compound; space group; functional; computed minimum direct band gap with spin-orbit coupling [eV]
barium lanthanum tantalum oxide (Ba2LaTaO6); R-3, rhombohedral; r²SCAN; 4.28